[DFT (r2SCAN)] MgAg6Al6 (space group P6/mmm): mean Mg Bader volume = 6.8 Å3, mean Ag Bader volume = 24.0 Å3, mean Al Bader volume = 12.1 Å3
[HSE06+D3] TiW2O8 (space group No. 164), in the unit cell of HfW2O8: lowest zone-centre optic mode frequency (negative when imaginary) = 68.81 cm^-1
[DFT (r2SCAN)] LaCoRhAs2 (space group No. 129): formation energy = -0.9 eV/atom
[DFT (r2SCAN)] La4RhIn3 (space group No. 123): plasma frequency ω_p = 3.39 eV, RMS Fermi velocity = 4.05 ×10⁵ m/s, ρλ = 19.1 ×10⁻¹⁶ Ω m², plasma frequency along the direction where it is lowest = 2.36 eV, maximum plasma frequency = 3.80 eV, best-axis ρλ = 15.3 ×10⁻¹⁶ Ω m²
[r²SCAN with HSE06 band edges] double perovskite Ca3TeO6, O self-interstitial (O_i): (2+/1+) defect level below the bottom of the conduction band = 5.12 eV, (1+/0) defect level above the top of the valence band = 1.02 eV, (1+/0) defect level below the bottom of the conduction band = 4.43 eV, (0/2-) defect level above the top of the valence band = 3.52 eV, (0/2-) defect level below the bottom of the conduction band = 1.94 eV
[HSE06 + SOC] Ag2MgSnSe4 (space group No. 82): intrinsic Seebeck coefficient at 900 K with DOS scattering = -710 uV/K
[DFT (r2SCAN)] BaHf(AsO4)2 (space group No. 12): conduction-band effective mass along b = 0.50 mₑ, electron effective mass along a = 0.72 mₑ, effective mass of electrons along the ab-plane normal = 1.4 mₑ
[hybrid DFT (HSE06)] K3Sr2IrO6 (space group No. 12): theoretical band gap E_g = 1.7 eV